Calculated properties

Within PBE0, Si on Al's site next to a vacancy of La in rhombohedral LaAlO3 [R-3c] (remark: the host may rearrange around Si_Al–v_La(0)) is found to have an association energy (positive = bound) for (Si_Al–V_La)⁰ formed from Si_Al⁺ + V_La⁻ of 0.21 eV.